| formula | symmetry | method | ε2^inter(0.5 eV) | ε2^inter(0.75 eV) | ε2^inter(1 eV) | ε2^inter(1.25 eV) | ε2^inter(1.5 eV) | ε2^inter(2 eV) |
|---|---|---|---|---|---|---|---|---|
| hexagonal Rh₃Y₂Ge | P6₃/mmc, #194 | r2SCAN meta-GGA | 60 | 45 | 36 | 34 | 29 | 27 |
| rhombohedral PtPd₃Ca₂ | R3̄m, #166 | r2SCAN meta-GGA | 42 | 45 | 28 | 32 | 34 | 14 |